DFT results

Compound; Symmetry; Theory; Length of lattice vector a [angstrom]; Unit-cell parameter b [angstrom]; c lattice constant [angstrom]; Density ρ [g/cm^3]; Mean nearest-neighbor separation [angstrom]; Cell angle beta (conventional cell) [deg]
SrTiF₅; C2/c, no. 15; r²SCAN; 9.435; 6.820; 7.914; 3.310; 2.021; 114.7